Computed values

compound  symmetry  method  result
MgSc₂Au  Fm3̄m, no. 225  DFT-r2SCAN  unit cell volume (16 atoms) 327.8 Å³
Ce₄CuPt₃In₂  Amm2, no. 38  PET-OMat-S (machine-learned potential)  unit cell volume 462.9 Å³; number of atoms in the cell 20
CaTl₃  Pm3̄m, no. 221  DFT-PBEsol  unit cell volume (Z = 1) 108.3 Å³
Bi₂Sb₂Se₃TeS₂  Pm, no. 6  PET-MAD-S 1.6+D3(BJ) (machine-learned potential)  unit cell volume 279.6 Å³; number of atoms in the cell 10
Ni₂In₃  P3̄m1, no. 164  CHGNet 0.3.0 (machine-learned potential)  unit cell volume 90.73 Å³; number of atoms in the cell 5
BiClF2  Cmcm  r2SCAN+rVV10  unit cell volume (Z = 4) 271.4 Å³
SbAs3Te6  Cm  HSEsol  unit cell volume (20 atoms) 585.6 Å³
ScPtSn  P6̄2m, no. 189  WC  unit cell volume 172.7 Å³; number of formula units Z 3